r²SCAN gives Fe3In2S2 in R-3m a cell volume V (hexagonal axes) of 358.9 Å³ and a number of formula units Z of 3.
HSE06 predicts that PbN3I in P21/m has a volume of the conventional unit cell of 216.4 Å³, a number of formula units Z of 2 and a volume per atom of 21.64 Å³.
PBE+D3(BJ) predicts that LiNaO in P4/nmm has a volume of the unit cell (Z = 2) of 59.48 Å³ and a volume per atom of 9.914 Å³.
PBEsol predicts that Ti4VC5 in R-3m has a cell volume V (hexagonal axes) of 289.1 Å³ and a number of atoms in the cell of 30.
r²SCAN gives LaCuOS (lanthanum copper oxysulfide) in P4/nmm a unit-cell volume (Z = 2) of 134.8 Å³.
r²SCAN+rVV10 predicts that Cs5TlBr6 in C2/m has a unit cell volume of 1079 Å³, a number of formula units Z of 2 and a volume per atom of 44.96 Å³.
PBEsol gives O3-sodium cobalt oxide in R-3m a cell volume (hexagonal axes) of 111.3 Å³, a number of formula units Z of 3 and a volume per atom of 9.273 Å³.
PBE predicts that DyIr2B2 in Fddd has a volume of the conventional unit cell (40 atoms) of 588.0 Å³.
PET-OMAD-S (machine-learned potential) gives Sc2ZrN2S2 in P-6m2 a cell volume V of 115.7 Å³, a number of formula units Z of 1 and a volume per atom of 16.53 Å³.
PBEsol predicts that FeNiAs in P-62m (remark: not the ground state) has a cell volume (Z = 3) of 106.9 Å³.
r²SCAN gives KV(SO4)2 in R-3 a volume of the conventional unit cell (hexagonal axes) of 473.4 Å³, a number of formula units Z of 3 and a volume per atom of 13.15 Å³.
TPSSh gives Sr2AgSb in R-3m a unit cell volume (hexagonal axes) of 376.6 Å³ and a number of atoms in the cell of 12.